DFT-r2SCAN predicts that As2 Ce1 Li2 [P$\bar{3}$m1] has a magnetic moment of 0.00 μ_B/atom.
r²SCAN+U predicts that Cu1 F4 K1 Rb1 [Cmcm] has a magnetic moment of 0.00 μ_B/atom.
r²SCAN+U gives Ca1 Fe2 H1 O9 P2 [Pbam] a magnetic moment of 0.00 μ_B/atom.
r²SCAN+rVV10 predicts that monoclinic MnSb2S4 [C2/m] has a magnetic moment of 0.00 μ_B/atom.
r²SCAN+U+rVV10 predicts that Br9 Ca1 Cr2 Cs3 [P$\bar{3}$m1] has a magnetic moment of 0.53 μ_B/atom.
DFT-r2SCAN predicts that F6 Ru1 Y1 [C2/m] has a magnetic moment of 0.00 μ_B/atom.
r²SCAN+U predicts that Ac1 Cu1 Ir1 O5 [P$\bar{1}$] has a magnetic moment of 0.00 μ_B/atom.
r²SCAN+U gives Ir1 O3 V1 [Pm] (remark: the magnetic order is undecided) a magnetic moment of 0.21 μ_B/atom.
DFT-PBEsol gives a (110)-oriented surface of Ag1 Au4 Mn1 [P4/mmm] (slab thickness = 9.5 Å) (remark: not the ground state) a magnetic moment of 0.71 μ_B/atom.
DFT-r2SCAN predicts that Co2 Pd1 Y4 [Cm] has a magnetic moment of 0.00 μ_B/atom.
LDA (VWN) gives 2H-vanadium(IV) telluride a magnetic moment of 0.26 μ_B/atom.
DFT-r2SCAN gives H5 Pd7 [Immm] a magnetic moment of 0.00 μ_B/atom.
DFT-r2SCAN gives HfNiAu [I4mm] a magnetic moment of 0.00 μ_B/atom.
r²SCAN+rVV10 predicts that As3 Mg2 Sr2 [C2/m] has a magnetic moment of 0.00 μ_B/atom.
rMS-RPBEl gives a (110)-oriented surface of Co1 Fe2 Mn1 Pt2 [P4mm] (slab thickness = 7.4 Å) (remark: doubtful) a magnetic moment of 1.59 μ_B/atom.
r²SCAN+U gives Cu1 O3 Pd2 [Cccm] a magnetic moment of 0.00 μ_B/atom.
DFT-r2SCAN gives Ru3 V2 Zr1 [P4/mmm] a magnetic moment of 0.00 μ_B/atom.
r²SCAN+rVV10 gives Nb4 Se8 V1 [P6$_{3}$/mmc] (remark: the magnetic order is undecided) a magnetic moment of 0.00 μ_B/atom.
DFT-r2SCAN predicts that Ca3 O6 Pt1 [R$\bar{3}$] has a magnetic moment of 0.20 μ_B/atom.
DFT-r2SCAN gives L12 MnPt$_{3}$ (under biaxial strain of +2% in the (111) plane, other dimensions fixed) a magnetic moment of 1.18 μ_B/atom. Measurements on unstrained MnPt3 (Cu3Au type, Pm-3m) find a saturation moment per atom of 1.03 μB (77 K).
DFT-r2SCAN gives B12 H12 U1 [P31c] a magnetic moment of 0.00 μ_B/atom.
r²SCAN+rVV10 predicts that MoSe$_{3}$ (molybdenum triselenide) [P2$_{1}$2$_{1}$2$_{1}$] has a magnetic moment of 0.00 μ_B/atom.
DFT-r2SCAN gives Al2 Co1 Cu1 Pt2 Ti2 [P$\bar{4}$m2] (remark: not the ground state) a magnetic moment of 0.26 μ_B/atom.
DFT-r2SCAN gives Cr4SnS8 [F-43m] a magnetic moment of 0.00 μ_B/atom.
DFT-r2SCAN predicts that CaAlSn5 [P4/mmm] has a magnetic moment of 0.00 μ_B/atom.
DFT (LDA) gives Ni4N [Pm-3m] (-2.4% biaxial strain in the (001) plane, other dimensions held) a magnetic moment of 0.18 μ_B/atom.
DFT-PBEsol predicts that Fe3Pt2PdNi6 [Pmm2] (at 7.5 GPa) has a magnetic moment of 1.13 μ_B/atom.
DFT-r2SCAN predicts that Ba1 F9 Zn3 [P6/mmm] has a magnetic moment of 0.05 μ_B/atom.
DFT-r2SCAN gives CaTi2SnO6 [Pmc21] a magnetic moment of 0.00 μ_B/atom.
DFT-r2SCAN gives Al1 Pt3 Ti2 [Cmmm] a magnetic moment of 0.28 μ_B/atom.
r²SCAN+rVV10 predicts that Ba2SrUAs4 [P2/m] has a magnetic moment of 0.00 μ_B/atom.
DFT-r2SCAN predicts that Ge5 Mn1 Se1 Te6 [R3m] (remark: the magnetic order is undecided) has a magnetic moment of 0.00 μ_B/atom.